Calculations on AuIn4S3 (space group Pmmn) with r2SCAN+rVV10 yield an interband ε2 (3 eV) of 9.2 and an interband ε2 (5 eV) of 7.4.

Calculations on tetragonal Sn$_{3}$MgSr (space group I-4m2, tetragonal) with r2SCAN yield an interband ε2 (3 eV) of 20 and an interband ε2 (5 eV) of 4.4.

With r2SCAN, we obtain for orthorhombic AuCu$_{6}$Pd$_{5}$ (space group Cmmm, orthorhombic) an interband ε2 (0.5 eV) of 17, an interband ε2 (0.75 eV) of 24, an interband ε2 (1 eV) of 29, an interband ε2 (1.25 eV) of 32, an interband ε2 (1.5 eV) of 29 and an interband ε2 (2 eV) of 17.

With r2SCAN, we obtain for monoclinic Ag$_{8}$Mg$_{2}$Sc (space group C2/m, monoclinic) an interband ε2 (3 eV) of 7.1 and an interband ε2 (5 eV) of 4.2.

With r2SCAN, we obtain for ZrIrPdGa (space group F-43m) an interband ε2 (0.5 eV) of 56, an interband ε2 (0.75 eV) of 63, an interband ε2 (1 eV) of 35, an interband ε2 (1.25 eV) of 10, an interband ε2 (1.5 eV) of 8.1 and an interband ε2 (2 eV) of 14.

With r2SCAN, we obtain for orthorhombic Ni$_{2}$VP$_{3}$ (space group Pmc2$_{1}$, orthorhombic) an interband ε2 (3 eV) of 15 and an interband ε2 (5 eV) of 14.

With r2SCAN, we obtain for La4Pt3Ga (space group Pmm2) an interband ε2 (0.5 eV) of 76, an interband ε2 (0.75 eV) of 46, an interband ε2 (1 eV) of 33, an interband ε2 (1.25 eV) of 24, an interband ε2 (1.5 eV) of 18 and an interband ε2 (2 eV) of 12.

Calculations on orthorhombic GaCoEr (space group Pnma, orthorhombic) with r2SCAN yield an interband ε2 (3 eV) of 13 and an interband ε2 (5 eV) of 7.6.

Calculations on triclinic Ga$_{2}$CuPt (space group P-1, triclinic) with r2SCAN yield an interband ε2 (0.5 eV) of 82, an interband ε2 (0.75 eV) of 58, an interband ε2 (1 eV) of 41, an interband ε2 (1.25 eV) of 32, an interband ε2 (1.5 eV) of 24 and an interband ε2 (2 eV) of 17.

Calculations on epsilon-NbN (space group P63/mmc) with r2SCAN yield an interband ε2 (3 eV) of 16 and an interband ε2 (5 eV) of 9.2.

Calculations on SrCa4Zn5 (space group P4/mmm) with r2SCAN yield an interband ε2 (0.5 eV) of 62, an interband ε2 (0.75 eV) of 20, an interband ε2 (1 eV) of 9.3, an interband ε2 (1.25 eV) of 6.1, an interband ε2 (1.5 eV) of 5.0 and an interband ε2 (2 eV) of 10.

Calculations on hexagonal Ti$_{5}$Y (space group P-62m, hexagonal) with r2SCAN yield an interband ε2 (3 eV) of 16 and an interband ε2 (5 eV) of 6.3.

With r2SCAN, we obtain for hexagonal Cu$_{3}$Rh$_{2}$Y (space group P6/mmm, hexagonal) an interband ε2 (3 eV) of 14 and an interband ε2 (5 eV) of 6.2.

Calculations on tetragonal Ag$_{4}$RuSc$_{5}$ (space group P4/mmm, tetragonal) with r2SCAN yield an interband ε2 (3 eV) of 9.1 and an interband ε2 (5 eV) of 6.2.

Calculations on tetragonal BiIn$_{3}$Pd$_{4}$Ba$_{2}$ (space group P-4m2, tetragonal) with r2SCAN yield an interband ε2 (3 eV) of 6.3 and an interband ε2 (5 eV) of 5.0.

Calculations on orthorhombic Al$_{7}$Cu$_{5}$Sr (space group Imm2, orthorhombic) with r2SCAN yield an interband ε2 (0.5 eV) of 55, an interband ε2 (0.75 eV) of 48, an interband ε2 (1 eV) of 33, an interband ε2 (1.25 eV) of 35, an interband ε2 (1.5 eV) of 34 and an interband ε2 (2 eV) of 31.